First-principles data

Zr2RuSi in P63/mmc, hexagonal
functional: DFT-r2SCAN
lowest zone-center optical phonon frequency (negative if imaginary): 65.57 cm⁻¹

Ta2MoFe in Fm-3m
functional: DFT-r2SCAN
calculated density: 13.81 g cm⁻³
formation energy with respect to competing phases: 53 meV/atom
E_coh per atom: 6.64 eV atom⁻¹
DOS at the Fermi level: 0.38 per eV per atom

rock-salt BaTe in Fm-3m, -2% biaxial strain in the (110) plane
functional: PET-OMat-S+D3(BJ) (machine-learned potential)
strain energy E_s: 6.494 meV/atom
average of the two in-plane principal stresses (tension taken as positive): -1.251 GPa

TaTiC in R3m, rhombohedral
functional: WC
density of electronic states g(E) within roughly 0.2 eV on either side of the Fermi level: 0.690 states/eV per atom
⟨v_F⟩: 3.534 10⁵ m/s

NaRh2H7 in Cmmm, orthorhombic, double counting: fixed, kelvin: 600
functional: PBEsol+DMFT at 600 K with a fixed double counting, paramagnetic
band gap of the paramagnetic state from DMFT: 0.0 eV
m*/m_DFT from DMFT: 1.1
Sommerfeld parameter γ per f.u. in dynamical mean-field theory (DMFT): 3.2 mJ/(mol K²)
DMFT long-time local moment along one axis in the paramagnetic state, maximum over sites: 0.1 μB
largest equal-time local moment ⟨m_z²⟩^(1/2) from dynamical mean-field theory (DMFT): 1.12 μB

L12 zirconium trialuminide in Pm-3m, cubic
functional: LAK
remark: doubtful: it includes the strain energy of another functional's geometry
mixing energy relative to Zr and Al in the Fm-3m structure: -528.6 meV/atom

Ta2NbB3S2 in P3m1, trigonal, spin-restricted
functional: r2SCAN+rVV10
calculated density: 8.53 g cm⁻³
E_coh per atom: 6.98 eV atom⁻¹
DOS at the Fermi level: 0.20 per eV per atom

B2 PdCu in Pm-3m, cubic
functional: DFT (LDA)
density of electronic states g(E) within roughly 0.2 eV on either side of the Fermi level: 0.711 states/eV per atom
⟨v_F⟩: 3.687 10⁵ m/s
direction-averaged Drude plasma frequency: 5.980 eV
mean ρ_0 × λ over crystal directions: 8.587 10⁻¹⁶ Ω m²
VRH shear modulus G: 61.77 GPa
Young's modulus (Voigt–Reuss–Hill average): 168.7 GPa

LaGaN2 in I-42d, tetragonal
functional: DFT-r2SCAN
m_h* along the heaviest direction: 3.13 m_e
energy separation between the highest and second-highest valence bands at the VBM k-point: 0.59 eV
minimum interband spacing to the next-higher band over near-edge electron states: 0.85 eV
smallest energy separation to the next band among states near the valence band maximum: 0.42 eV

LuIrSi3 in I4mm, interstitial H
functional: DFT-r2SCAN
binding energy E_b of one inserted H atom: -0.74 eV
excess volume of the cell with one added H atom over the pristine cell: 4.7 Å³
change in total magnetization of the cell upon insertion of one H atom: 0.00 μB

rhombohedral germanium monotelluride, under biaxial strain of +1% in the (0001) plane
functional: DFT-r2SCAN
strain energy E_s: 1.522 meV/atom
average of the two in-plane principal stresses (tension taken as positive): 0.926 GPa

Rb2NiS2 in Immm, orthorhombic
functional: DFT-PBE
cell volume per atom: 26 A^3/atom